DFT results

Task: estimate the PBE0 result for M-type hexaferrite PbFe12O19.
Answer: volume of the unit cell (64 atoms) 690.6 Å³

Task: estimate the PBE result for GeHf5N8 (space group Pm).
Answer: volume of the unit cell 216.9 Å³ and number of formula units Z 1

Q: What does r²SCAN+rVV10 give for Bi2Mg10Te7 (space group P21)?
A: The volume of the unit cell is 1239 Å³ and the number of formula units Z is 2.

Q: What does r²SCAN+rVV10 give for AgIn3Sb2Te2 (space group P-4m2)?
A: The volume of the unit cell (8 atoms) is 273.1 Å³.

Q: What does PBE give for YVFe11 (space group Imm2)?
A: The volume of the unit cell is 332.8 Å³ and the number of formula units Z is 2.

Q: What does PBE+D3(BJ) give for zinc-blende aluminum arsenide?
A: The volume of the unit cell is 182.6 Å³ and the number of atoms in the cell is 8.

Q: What does MS1 give for Ba3BiAsS8 (space group P3m1)?
A: The volume of the unit cell (13 atoms) is 382.4 Å³ and the volume per atom is 29.42 Å³.

Q: What does optPBE-vdW give for NbWSSe3 (space group P3m1)?
A: The volume of the unit cell (6 atoms) is 129.9 Å³ and the volume per atom is 21.66 Å³.

Task: estimate the r2SCAN result for Hf3C2N (space group C2/m).
Answer: volume of the unit cell (24 atoms) 292.8 Å³ and volume per atom 12.20 Å³

Q: What does HSE06 give for Y6Cu2AlIn3 (space group I4mm)?
A: The volume of the unit cell is 583.5 Å³, the number of formula units Z is 2 and the volume per atom is 24.31 Å³.

Q: What does r²SCAN+rVV10 give for BS (space group P-3m1)?
A: The volume of the unit cell (4 atoms) is 55.68 Å³.

Task: estimate the r2SCAN result for Ti5Al3 (space group I4/mcm).
Answer: volume of the unit cell 537.0 Å³, number of atoms in the cell 32 and volume per atom 16.78 Å³